With DFT-PBEsol, we obtain for Mg5 S1 Te5 Zn1 (space group P3m1) a unit cell volume of 364.8 Å³ and a number of formula units Z of 1.